tetragonal intermetallic Y6Ag3AuIn2 [I4mm]
functional: SevenNet-0 (machine-learned potential)
unit cell volume: 602.1 Å³
number of atoms in the cell: 24

rhombohedral Sn5S3Se2 [R-3m]
functional: PBEsol
unit cell volume (hexagonal axes): 740.5 Å³
number of formula units Z: 3